Simulation summary

Fe4TiTa in F-43m, cubic
functional: LDA
total magnetic moment: 5.05 μB per formula unit

Ni6Rh3Co5Pt2 in C2, monoclinic
functional: PBEsol
remark: another spin order may be lower
magnetic moment: 15.85 μB per formula unit

indium monosulfide (InS) in Pnnm, orthorhombic
functional: r2SCAN
net moment per formula unit: 0.00 μB

TlNaCs2F6 in Fm-3m, cubic
functional: HSE06
total magnetic moment: 0.00 μB per formula unit

Ba4OI3Cl3 in P63mc, hexagonal
functional: r²SCAN+rVV10
net magnetic moment per f.u.: 0.00 Bohr magnetons

FeNaO6Cl in P312, trigonal
functional: PBEsol+U+SOC
remark: another spin order may be lower
net magnetic moment per f.u.: 2.00 Bohr magnetons

NiF2 in Pbcn
functional: r²SCAN+U
net magnetic moment per f.u.: 0.00 Bohr magnetons

PuBaN2 in P63/mmc, hexagonal
functional: r2SCAN
net magnetic moment per f.u.: 4.0 Bohr magnetons